Computed values

cubic Cs3Sb [Fm-3m] by PET-OMat-S (machine-learned potential) → conventional cell volume (16 atoms) 815.6 Å³, volume per atom 50.97 Å³
In2GaP3 [Imm2] by DFT-PBEsol → unit cell volume (Z = 2) 282.0 Å³, volume per atom 23.50 Å³
CuAu-ordered InCuS2 by BEEF-vdW → cell volume V 89.23 Å³, number of formula units Z 1, volume per atom 22.31 Å³
Ga2GeS [I-42d] by r2SCANh → conventional cell volume 350.9 Å³, number of atoms in the cell 16
Ag2P2O7 [C2/m] by DFT-r2SCAN → cell volume V (22 atoms) 278.5 Å³
WV3C4 [P4/mmm] by mBEEF → unit cell volume (Z = 1) 73.94 Å³
CoLaSiP [P4/nmm] by DFT-PBEsol → unit cell volume (Z = 2) 145.7 Å³
MoTiTaP3 [P3m1] by PET-OMat-S (machine-learned potential) → unit cell volume 91.33 Å³, number of atoms in the cell 6, volume per atom 15.22 Å³
HgIn2Se2 [R-3m] by r2SCAN+rVV10 → cell volume (hexagonal axes, Z = 3) 462.9 Å³
KLaSnTiO6 [F-43m] by LAK → cell volume 514.9 Å³, number of atoms in the cell 40
Tm2GeTe [R-3m] by r2SCAN+rVV10 → unit cell volume (hexagonal axes) 312.2 Å³, number of atoms in the cell 12
Ba2Sc8Ir5Pd3 [I4/mmm] by DFT-PBEsol → conventional cell volume (36 atoms) 727.2 Å³
ScGaO3 [C2/m] by DFT-PBEsol → unit cell volume 235.1 Å³, number of formula units Z 4
AlGa2ScN4 [I-4] by DFT-PBEsol → cell volume V (16 atoms) 189.2 Å³
Fe4O5 [Cmcm] by DFT-r2SCAN → unit-cell volume (36 atoms) 351.4 Å³
InGaS3 [R-3] by BLYP → volume of the unit cell (hexagonal axes) 680.6 Å³, number of atoms in the cell 30
In3GaN4 [P63mc] by DFT-r2SCAN → volume of the unit cell 230.9 Å³, number of formula units Z 2, volume per atom 14.43 Å³
AlTlO2 [P63/mmc] by DFT-PBEsol → unit cell volume 100.2 Å³, number of formula units Z 2
hcp Cu [P63/mmc] by PET-OMat-S (machine-learned potential) → unit cell volume 23.61 Å³, number of atoms in the cell 2
Ti2FeGe2 [P4/mbm] by DFT-PBEsol → cell volume (10 atoms) 144.4 Å³, volume per atom 14.44 Å³
Zn3Ag3Mg [P63/m] by r2SCAN+D4 → cell volume 220.7 Å³, number of atoms in the cell 14
CsCl-type CuTi by SevenNet-0 (machine-learned potential) → volume of the unit cell (2 atoms) 29.21 Å³, volume per atom 14.60 Å³
Bi2Se3 [P-3m1] by HSE06+D3 → unit cell volume 139.7 Å³, number of atoms in the cell 5, volume per atom 27.94 Å³
Ni2RuGe4 [R-3m] by DFT-r2SCAN → unit cell volume (hexagonal axes, Z = 3) 313.5 Å³, volume per atom 14.93 Å³
CrSc3O6 [R-3] by revPBE → volume of the conventional unit cell (hexagonal axes, 60 atoms) 706.2 Å³
stillwellite-type BaBPO5 by DFT-r2SCAN → unit-cell volume 308.4 Å³, number of atoms in the cell 24
CuMn [P4/mmm] by DFT-HSE06 → unit-cell volume 28.35 Å³, number of formula units Z 1
ReMgSr2O6 [Fm-3m] by DFT-PBE → cell volume (Z = 4) 506.8 Å³
HfNb3Ru2N6 [P3m1] by DFT-HSE06 → unit cell volume (Z = 1) 128.8 Å³, volume per atom 10.74 Å³
Sc4Hf3O12 [P-1] by DFT-r2SCAN → cell volume V 441.2 Å³, number of formula units Z 2, volume per atom 11.61 Å³
cubic perovskite IrSrO3 by vdW-DF-C09 → unit cell volume (Z = 1) 61.43 Å³
anti-CdI2-type Ti2O by r2SCAN+D3(BJ)-ATM → unit cell volume (3 atoms) 35.99 Å³